| Formula | Space group | System | Functional | Distance from Br to its farthest first-shell neighbor [Å] | ΔV/V [%] |
|---|---|---|---|---|---|
| C11H8BrN3O | P-1 | at 3 GPa | HSE06+D3 | 1.874 | -14.98 |